First-principles data

crystal; space group; method; result
Sc₃MnRb₃S₈; R3̄m; r2SCAN+rVV10; "unit cell volume (hexagonal axes, Z = 3) 1104 Å³; volume per atom 24.53 Å³"
HfSe₂S; P2₁/m; r2SCAN+rVV10; "volume of the conventional unit cell 178.3 Å³; number of atoms in the cell 8; volume per atom 22.29 Å³"
wurtzite SiGe; -; DFT (PBE); "volume of the conventional unit cell 88.27 Å³; number of atoms in the cell 4"
Zn₃CuO₄; Amm2; DFT (PBE); "cell volume (16 atoms) 196.4 Å³; volume per atom 12.28 Å³"